DFT results

- cubic RbCu3As3 [Pm-3n]: r2SCAN+rVV10 volume of the conventional unit cell (14 atoms) 296.0 Å³
- tetragonal MgRhIr2B [P4/mmm]: r²SCAN cell volume 67.95 Å³, number of atoms in the cell 5, volume per atom 13.59 Å³
- Sr2ScRhO5 [Cmc21]: r²SCAN volume of the conventional unit cell 482.8 Å³, number of formula units Z 4
- orthorhombic Na2CrNiO4 [Imma]: PBE+U conventional cell volume (32 atoms) 334.4 Å³
- MnFePtNi [Pmmm]: PBE (remark: not the ground state; doubtful: it relaxed to a cell whose proportions differ from the given one's by over 8%) unit cell volume (Z = 1) 52.99 Å³
- monoclinic Sr5SbP2O12 [P2/m]: PBE cell volume (20 atoms) 256.0 Å³
- LuBr3 [P63/m]: HSE06+D3 cell volume V (Z = 2) 285.0 Å³, volume per atom 35.63 Å³
- cubic AgGaCr4S8 [F-43m]: r²SCAN unit cell volume 1030 Å³, number of formula units Z 4, volume per atom 18.39 Å³